revPBE run on EuGe₃Ir (I4mm, tetragonal) finished: formation energy from the elements = -0.58 eV/atom
HISS+SOC run on PSTi (Immm, orthorhombic) finished: calculated VBM–CBM gap = 0.00 eV